Computed values

rev-vdW-DF2 gives Mg2(OH)3Cl (Pm) a unit cell volume of 98.91 Å³ and a number of formula units Z of 1.
DFT-r2SCAN predicts that Fe2Co (Cmmm) has a unit cell volume (12 atoms) of 137.0 Å³.
SevenNet-l3i5 (machine-learned potential) predicts that BaSrZn6In (P3m1) has a unit cell volume (9 atoms) of 208.3 Å³.
DFT-PBEsol gives ZrTaO4 (P21/c) a unit cell volume of 146.6 Å³ and a number of atoms in the cell of 12.
DFT-r2SCAN gives WC-type ZrTe a unit cell volume of 48.70 Å³ and a number of atoms in the cell of 2.
r2SCAN+SOC predicts that Hf4Si2GeZn (P-6m2) has a unit cell volume of 157.6 Å³ and a number of atoms in the cell of 8.
DFT-r2SCAN predicts that ZnGeN2 (R3m) has a unit cell volume (hexagonal axes, 12 atoms) of 138.4 Å³ and a volume per atom of 11.53 Å³.
r2SCAN+rVV10 predicts that Tl3Au4Te3 (P21/m) has a unit cell volume (Z = 2) of 567.8 Å³ and a volume per atom of 28.39 Å³.
SevenNet-l3i5 (machine-learned potential) predicts that Heusler AuCuZn2 (Fm-3m) has a unit cell volume of 236.4 Å³ and a number of atoms in the cell of 16.
MACE-MPA-0 (machine-learned potential) predicts that PdPtSbBi (P3m1) has a unit cell volume (Z = 1) of 89.56 Å³.
DFT-HSE06 gives CsI2F (P4/mmm) a unit cell volume (4 atoms) of 159.5 Å³ and a volume per atom of 39.86 Å³.
r2SCAN+rVV10 predicts that PbZn3Se3Te (P3m1) has a unit cell volume (8 atoms) of 213.8 Å³.
DFT-r2SCAN gives Na2WReO6 (Fm-3m) a unit cell volume of 462.4 Å³, a number of formula units Z of 4 and a volume per atom of 11.56 Å³.
DFT-PBEsol predicts that CsPbI3 (Pm-3m) has a unit cell volume of 242.9 Å³ and a number of formula units Z of 1.
DFT-HSE06 gives MgCuF4 (P21/c) a unit cell volume of 135.5 Å³ and a number of atoms in the cell of 12.
DFT-PBEsol predicts that TaMoC2 (Pmm2) has a unit cell volume of 42.97 Å³ and a number of formula units Z of 1.
SevenNet-l3i5 (machine-learned potential) predicts that VAu7 (I4/mmm) has a unit cell volume of 282.9 Å³, a number of atoms in the cell of 16 and a volume per atom of 17.68 Å³.
PET-OMAD-S (machine-learned potential) predicts that Mg2CdIn2SiO8 (Cm) has a unit cell volume (Z = 2) of 334.9 Å³.
r2SCAN+rVV10 predicts that CsScO2 (P63/mmc) has a unit cell volume of 127.4 Å³, a number of atoms in the cell of 8 and a volume per atom of 15.93 Å³.
r2SCAN+D3(BJ)-ATM gives RbCsAuBi (Ama2) a unit cell volume of 657.0 Å³ and a number of formula units Z of 4.
r2SCAN+rVV10 predicts that Lu2Zr2O7 (C2/m) has a unit cell volume (Z = 2) of 342.3 Å³.
DFT-PBE predicts that ZrTiSi2 (Pmmn) has a unit cell volume (8 atoms) of 133.6 Å³.
r2SCAN+SOC gives VPt (P4/mmm) a unit cell volume of 27.94 Å³, a number of atoms in the cell of 2 and a volume per atom of 13.97 Å³.
r2SCAN+SOC gives PtCu2Zn3 (P4/mmm) a unit cell volume of 78.15 Å³ and a number of atoms in the cell of 6.
DFT-HSE06 gives SnOF2 (Immm) a unit cell volume of 234.2 Å³, a number of formula units Z of 4 and a volume per atom of 14.64 Å³.
DFT-r2SCAN gives K3NaAg2SbBi (Pm) a unit cell volume of 263.8 Å³ and a number of formula units Z of 1.
DFT-r2SCAN predicts that Pt3Sn (I4/mmm) has a unit cell volume of 262.1 Å³, a number of atoms in the cell of 16 and a volume per atom of 16.38 Å³.
LDA+SOC gives RuPt (P-6m2) a unit cell volume (Z = 1) of 28.02 Å³ and a volume per atom of 14.01 Å³.
DFT-PBEsol gives Co3Ag2Cu2 (I4mm) a unit cell volume (14 atoms) of 175.7 Å³ and a volume per atom of 12.55 Å³.
r2SCAN+rVV10 gives Y4CICl4 (C2/m) a unit cell volume of 506.8 Å³ and a number of formula units Z of 2.
DFT-r2SCAN predicts that MoCu3RuNi3 (Pmm2) has a unit cell volume of 95.81 Å³ and a number of atoms in the cell of 8.
r2SCAN+U gives MgIn11W12O48 (Amm2) a unit cell volume of 1735 Å³, a number of formula units Z of 2 and a volume per atom of 12.05 Å³.